DFT results

Formula & Symmetry & Functional & Result & observed \\
\hline
cubic Ba2YOsO6 & Fm-3m, no. 225 & DFT-PBE & mass per unit volume 7.23 g/cm3; energy above the lowest-energy combination of other phases -49 meV per atom; crystal binding energy relative to isolated atoms 6.00 eV/atom & - \\
tetragonal LaPtGe & I4_1md, no. 109 & r2SCAN+rVV10 & mass per unit volume 9.88 g/cm3; crystal binding energy relative to isolated atoms 6.00 eV/atom; N(E_F) 0.56 per eV per atom & - \\
Au2O3 & Fdd2 & r2SCAN+rVV10 & mass per unit volume 11.32 g/cm3; energy above the lowest-energy combination of other phases -64 meV per atom; crystal binding energy relative to isolated atoms 3.41 eV/atom & density = 11.33 g/cm³ \\
hexagonal Ba2MnTcO6 & P6_3/mmc, no. 194 & r2SCAN+U & mass per unit volume 6.73 g/cm3; energy above the lowest-energy combination of other phases 3 meV per atom & - \\